Simulation summary

Q: What does PET-OMat-S (machine-learned potential) give for GaRhV₆ [Pm3̄, no. 200]?
A: The unit-cell volume (8 atoms) is 109.2 Å³.

Task: estimate the MACE-MPA-0 (machine-learned potential) result for Cd₂SrSi₂ [P3̄m1, no. 164].
Answer: unit-cell volume (Z = 1) 131.7 Å³

Q: What does r2SCAN+D3(BJ) give for Ge₅SSe₅Te₄ [P3m1, no. 156]?
A: The unit-cell volume is 367.7 Å³ and the number of atoms in the cell is 15.

Q: What does optB86b-vdW give for Pt₂HfS₃Se₃ [P3m1, no. 156]?
A: The unit-cell volume (Z = 1) is 187.5 Å³.

Task: estimate the DFT-PBEsol result for TiNbHfN₃ [Imm2, no. 44].
Answer: unit-cell volume 125.3 Å³ and number of formula units Z 2

Task: estimate the PET-MAD-S 1.6 (machine-learned potential) result for Ga₄P₂AsSb [Cm, no. 8].
Answer: unit-cell volume 366.3 Å³ and number of formula units Z 2

Task: estimate the DFT-r2SCAN result for HgCu₂GeS₄ [Fmm2, no. 42].
Answer: unit-cell volume (Z = 4) 636.9 Å³

Task: estimate the DFT-PBEsol result for CsRbIn2O4 [I-4].
Answer: unit-cell volume (16 atoms) 317.3 Å³

Q: What does MACE-MPA-0 (machine-learned potential) give for Fe₂BaC₂ [I4/mmm, no. 139]?
A: The unit-cell volume (10 atoms) is 143.5 Å³ and the volume per atom is 14.35 Å³.

Q: What does DFT-r2SCAN give for Cr₃Ti₂Zr₂N₇ [R3m, no. 160]?
A: The unit-cell volume (hexagonal axes, 42 atoms) is 419.7 Å³.

Q: What does rVV10 give for Ti₄S₂Se₃Te₃ [P3m1, no. 156]?
A: The unit-cell volume is 287.9 Å³ and the number of formula units Z is 1.

Q: What does DFT-PBEsol give for LaTh [Pm3̄m, no. 221]?
A: The unit-cell volume (Z = 1) is 63.62 Å³.

Q: What does r2SCAN+rVV10 give for LiNaCsSb [P2₁/m, no. 11]?
A: The unit-cell volume (8 atoms) is 273.8 Å³.

Task: estimate the SevenNet-0 (machine-learned potential) result for BaSeCl [Immm, no. 71].
Answer: unit-cell volume 416.0 Å³ and number of formula units Z 4

Task: estimate the DFT-PBEsol result for elpasolite CLLC [Fm3̄m, no. 225].
Answer: unit-cell volume (40 atoms) 1186 Å³

Task: estimate the DFT-r2SCAN result for AlMg₁₄Sb [Amm2, no. 38].
Answer: unit-cell volume (32 atoms) 711.7 Å³

Task: estimate the CHGNet 0.3.0 (machine-learned potential) result for cooperite (platinum(II) sulfide).
Answer: unit-cell volume (Z = 2) 76.84 Å³ and volume per atom 19.21 Å³

Task: estimate the DFT-HSE06 result for AlHf₄AsN₂ [P6̄m2, no. 187].
Answer: unit-cell volume 123.8 Å³ and number of formula units Z 1

Q: What does PET-OMAD-S (machine-learned potential) give for RbCdP [P-6m2]?
A: The unit-cell volume (Z = 1) is 88.58 Å³ and the volume per atom is 29.53 Å³.

Q: What does PBE0 give for LiMgBO3 [C2/c]?
A: The unit-cell volume is 455.0 Å³, the number of formula units Z is 8 and the volume per atom is 9.480 Å³.

Task: estimate the BLYP result for Cu3Ir4Ge2 [P-3m1].
Answer: unit-cell volume 130.4 Å³ and number of atoms in the cell 9

Q: What does DFT-PBEsol give for HgCdAsBr [R3m, no. 160]?
A: The unit-cell volume (hexagonal axes) is 370.1 Å³, the number of formula units Z is 3 and the volume per atom is 30.84 Å³.

Task: estimate the MACE-MPA-0 (machine-learned potential) result for AlCo₂Fe₂ [R3̄m, no. 166].
Answer: unit-cell volume (hexagonal axes, Z = 3) 176.1 Å³

Q: What does DFT (LDA) give for Nb2W2Se7Te [Cm]?
A: The unit-cell volume (24 atoms) is 495.8 Å³.